Calculated properties

[r2SCAN+rVV10] monoclinic Y2LaNa3Se6 [C2/m, #12]: La 5d orbital occupancy per atom = 1.8, La 4f orbital occupancy per atom = 0.2, occupied La 4f band centre relative to the VBM = -0.88 eV, Y 4d orbital occupancy per atom = 1.8, Se 4p orbital occupancy per atom = 4.9, occupied Se 4p band centre relative to the VBM = -1.46 eV
[r²SCAN] cubic SnInCu [F-43m, #216]: DOS within ~0.2 eV of EF = 0.342 states/eV per atom, avg. Fermi velocity vF = 11.85 10⁵ m/s, GH = 26.95 GPa, VRH Young's modulus = 72.03 GPa, elastic stiffness constant C11 = 114.1 GPa, elastic stiffness constant C12 = 53.13 GPa
[r²SCAN] tetragonal Bi2Ni4Hf3Sb2 [I-42m, #121]: square root of the c-axis mean-square displacement (MSD) of Sb at 298 K = 0.076 Å, root-mean-square displacement of antimony perpendicular to the c axis at 298 K = 0.063 Å
[r²SCAN] bcc thallium: interband ε2 at 0.5 eV = 21, interband ε2 at 0.75 eV = 22, interband ε2 at 1 eV = 20, interband ε2 at 1.25 eV = 19, interband ε2 at 1.5 eV = 18, interband ε2 at 2 eV = 17
[r2SCAN+rVV10 shifted to the HSE06 gap] triclinic PuRb2I4Cl2 [P-1, #2]: calculated absorption onset relative to the band gap = 0.24 eV, direct absorption coefficient at 589 nm = 7.0 per μm, ideal solar cell efficiency for a 0.5 μm thick absorber with direct absorption only = 24.5 %
[HSE06] rhombohedral PbAl2BaO6 [R-3, #148]: calculated Eg = 4.15 eV
[r²SCAN] rhombohedral Pt8Sc3Ca [R3m, #160]: Sc 3d orbital occupancy per atom = 1.8, centroid of the occupied Sc 3d PDOS (EF = 0) = -2.56 eV, Pt 5d orbital occupancy per atom = 9.0, centroid of the occupied Pt 5d PDOS (EF = 0) = -3.70 eV
[r2SCAN with HSE06 band edges] LuAG (LuAG), Zr-for-Lu substitution (ZrLu): zero-phonon line (ZPL) for hole capture at q = 0 = 5.04 eV, Franck–Condon relaxation energy on hole trapping by the 0 charge state = 0.97 eV, ⟨ħω⟩ (h⁺ capture, initial q = 0) = 73 meV, lower bound on the electron–phonon coupling strength (Huang–Rhys S) for hole capture at defect charge 0 = 13.3, classical barrier height Eb for nonradiative h⁺ capture at q = 0 = 4.24 eV, peak photon energy emitted if hole capture by the 0 charge state is radiative = 4.07 eV
[r2SCAN+U+rVV10] Tl3SrMn2Cl9 [P-3m1]: mean Bader effective charge QB of Tl = 0.80 e, mean Bader effective charge QB of Sr = 1.61 e, mean Bader effective charge QB of Mn = 1.46 e, mean Bader effective charge QB of Cl = -0.77 e
[PBEsol] orthorhombic Ac4GeTe3 [Cmmm, #65]: bulk elastic modulus = 56 GPa
[optB88-vdW] tetragonal CuZr2Hf [P4/mmm, #123], (001) plane strained biaxially by +0.8%: average volume per atom = 20.0 A^3/atom
[r²SCAN] tetragonal Pt4Pd4Ta [I4/mmm, #139]: g(EF) = 0.93 per eV per atom
[HSE06] tetragonal Ba4PBiO [I4mm, #107], +1.5% [100]/[001] shear strain: min. optical phonon freq. at Γ (imag. as negative) = 32.49 cm-1
[vdW-DF2] cubic BiIn4Sb3 [P-43m, #215], +2.4% strain applied along the [001] axis: min. optical phonon freq. at Γ (imag. as negative) = 28.95 cm-1
[PBEsol] IrCuGaAl [Cmme]: DOS within ~0.2 eV of EF = 0.089 states/eV per atom, GH = 89.30 GPa, VRH Young's modulus = 231.7 GPa, ν_VRH = 0.297, longitudinal sound velocity vl (polycrystalline) = 5.307 km s⁻¹, aggregate shear-wave velocity VS = 2.850 km s⁻¹
[r2SCAN+rVV10] cubic TiHg6As4Cl7 [Pa-3, #205]: absolute value of the spin moment μS at the Ti site (SOC included) = 0.79 Bohr magnetons